crystal	symmetry	method	film extinction coefficient at 365 nm	optical constant n of the film at a wavelength of 365 nm
IrTe3	Im-3	r2SCAN+rVV10, with independent particles	2.43	2.89
Ba2CsPd2Si15	Imma	r2SCAN, with independent particles	2.61	3.49
Laves phase U2Fe3Ge	P63/mmc	r2SCAN, with independent particles	3.10	2.88
CaPd6Sn4	R-3m	r2SCAN+rVV10, with independent particles	2.23	1.83
GdLa2O3	P-3m1	r2SCAN, with independent particles	1.12	1.19
CoCrSi2	P21	r2SCAN, with independent particles	2.01	3.11
CuPd4	I4/mmm	r2SCAN, with independent particles	2.79	1.49
GdLiSb2	P4/nmm	r2SCAN, with independent particles	2.23	2.68
ScSn2	I41/amd	r2SCAN, with independent particles	3.16	2.34
La4Fe3IrSi4	P-4m2	r2SCAN, with independent particles	2.31	2.64
Sc3SeTe3	I4132	r2SCAN, with independent particles	1.49	2.87
Se4Ti5	I4/m	r2SCAN, with independent particles	1.57	2.06